| formula | symmetry | theory | remark | result |
|---|---|---|---|---|
| β-pyrochlore RbOs2O6 | - | DFT (r2SCAN) | - | total spin moment 0.00 μB/formula unit |
| neodymium palladium silicide NdPd2Si2 | I4/mmm | DFT (r2SCAN) | another spin order may be lower | magnetic moment per formula unit 3.26 μB |
| K2Mn8O17 | C2/m | PBE+U | another spin order may be lower | net moment per formula unit 24.00 μB |
| strontium ruthenium nickel oxide SrRuNiO6 | P312 | DFT (PBEsol) | - | magnetic moment 2.0 μB per formula unit |
| nickel zirconium nitride NiZr4N5 | I4/m | optB88-vdW | another spin order may be lower | magnetic moment 1.40 μB/formula unit |
| TiAl5TaFe2 intermetallic | Cm | optPBE-vdW | another spin order may be lower | magnetic moment 1.66 μB/formula unit |
| uranium copper arsenide UCuAs2 | P4/nmm | SCAN+rVV10 | other calculations of this phase find no net moment | total spin moment per formula unit 2.40 μB |
| potassium thallium antimonide K2TlSb2 | Pnma | r²SCAN+rVV10 | - | net moment 0.00 μB/formula unit |
| zinc indium chromium nitride Zn75In4Cr25N104 | P1 | DFT (r2SCAN) | - | total spin moment per formula unit 0.00 μB |
| NiPd2Zn intermetallic | P4/mmm | DFT (r2SCAN) | - | total magnetic moment per formula unit 0.00 Bohr magnetons |
| CoFe intermetallic | Cmmm | DFT (PBE) | - | net magnetic moment 4.27 μB/formula unit |
| calcium silver fluoride CaAgF3 | R3c | DFT (r2SCAN) | - | total magnetic moment 0.00 μB/formula unit |
| CsGaSiO4 | Pna2_1 | DFT (r2SCAN) | - | total spin moment per formula unit 0.00 μB |
| cadmium platinum fluoride CdPtF6 | R-3 | DFT (r2SCAN) | - | magnetic moment 0.00 μB per formula unit |
| ScTa6Ge | P4/nmm | DFT (r2SCAN) | the magnetic order is undecided | magnetic moment per formula unit 0.00 μB |
| RuCoNi2Al4 | R-3m | DFT (LDA) | - | total magnetic moment 0.00 μB/formula unit |